Calculated properties

1. La₂FeAlO₆ in R3̄, #148: r2SCAN+U mass density 6.55 g/cm3, decomposition energy ΔE_d (compound minus competing phases) 21 meV/atom
2. β-SnB₄O₇: r²SCAN mass density 4.44 g/cm3, decomposition energy ΔE_d (compound minus competing phases) -1 meV/atom, cohesive energy 6.36 eV/atom [observed: density = 4.44 g/cm³ (β, calculated from X-ray cell)]
3. RbCuTe in P6₃/mmc, #194: r2SCAN+rVV10 mass density 5.07 g/cm3, decomposition energy ΔE_d (compound minus competing phases) 11 meV/atom, cohesive energy 3.17 eV/atom
4. EuBe2Ge2 in I4/mmm: r²SCAN mass density 6.40 g/cm3, cohesive energy 3.86 eV/atom, DOS at the Fermi level 0.23 per eV per atom
5. BaB2C4 in Ama2: r²SCAN mass density 3.69 g/cm3, decomposition energy ΔE_d (compound minus competing phases) -24 meV/atom, cohesive energy 6.71 eV/atom
6. SrSb₂O₄ in C2/c, #15: r2SCAN+rVV10 mass density 6.08 g/cm3, decomposition energy ΔE_d (compound minus competing phases) 72 meV/atom, cohesive energy 4.69 eV/atom
7. MgO2 in R-3m, no spin: r2SCAN+rVV10 mass density 3.15 g/cm3, cohesive energy 4.34 eV/atom [observed: MgO2 (Pa-3): density = 3.3 g/cm³, cohesive energy = 303.6 kcal/mol (single crystal, atomization enthalpy at 298.15 K)]
8. CoMnO(PO4) in C2/c: r²SCAN mass density 4.25 g/cm3, decomposition energy ΔE_d (compound minus competing phases) 2 meV/atom, cohesive energy 5.24 eV/atom
9. KHgP in P6₃/mmc, #194: r²SCAN mass density 5.41 g/cm3, decomposition energy ΔE_d (compound minus competing phases) 38 meV/atom, cohesive energy 1.96 eV/atom, DOS at the Fermi level 0.02 per eV per atom
10. B₃As₂Bi in P3m1, #156: PBEsol mass density 6.893 g/cm3, mean NN distance 2.097 Å, length of lattice vector a 3.537 Å, c 8.700 Å, average Bi-site bond length (4 nearest neighbors) 2.276 Å
11. Li₃TcO₅ in P4/nmm, #129: r²SCAN mass density 3.31 g/cm3, cohesive energy 4.68 eV/atom
12. ZrNiAs in Pnma, #62: r²SCAN mass density 8.13 g/cm3, cohesive energy 5.36 eV/atom, DOS at the Fermi level 0.44 per eV per atom